First-principles data

Crystal	Symmetry	Method	Result	expt.
LuFe2Si2	I4/mmm	DFT (PBEsol)	cell volume per atom 14.0 Å³ per atom	-
L10 HgPd	-	DFT (r2SCAN)	heat of formation -0.23 eV atom⁻¹	formation enthalpy -11.3 kcal/mol